DFT results

Al2O3 (aluminum(III) oxide) (P21/c, monoclinic), (010) surface plane, 6.0 Å film; DFT-HSE06; calculated band gap: 5.51 eV [lab value: bulk Al2O3 (sapphire, R-3c): band gap = 9.0 eV (300 K)]
CaCrO4 (Imma); DFT-HSE06; calculated band gap: 3.90 eV
Bi2PtSe(11-20) (R-3m, rhombohedral), 4.0 Å film; HISS; calculated band gap: 0.00 eV
PuSbOS2 (P21/m, monoclinic); DFT-HSE06; calculated band gap: 0.00 eV
Ba6Ru3O14 (P3); DFT-HSE06; calculated band gap: 0.35 eV
Ag3SbO4 (P4122, tetragonal), no spin; DFT-HSE06; calculated band gap: 1.20 eV
VCdF6 (P-1, triclinic); r2SCAN+U; calculated band gap: 1.35 eV
Mg3SeO6 (R-3, rhombohedral); DFT-HSE06; calculated band gap: 4.61 eV